Simulation summary

VCrPt4 (No. 47) by HISS (remark: another spin order may be lower) => net moment 5.41 μB/formula unit
NdCdOBr3 (No. 164) by DFT-r2SCAN (remark: 4f moments left out) => net moment 0.00 μB/formula unit
LiMnPtSn (No. 216) by DFT-PBE => net moment 4.0 μB/formula unit
Mg2PtSi (No. 194) by DFT-r2SCAN => net moment 0.00 μB/formula unit
FePt2Ni (No. 10) by SCAN (remark: another spin order may be lower) => net moment 4.62 μB/formula unit
Tb2Pd3Al9 (Cmcm) by DFT-r2SCAN (remark: 4f moments left out) => net moment 0.00 μB/formula unit
CaVO2H (P4/mmm) by DFT-PBEsol => net moment 0.00 μB/formula unit
RaO2 (No. 139) by r2SCAN+rVV10 => net moment 0.00 μB/formula unit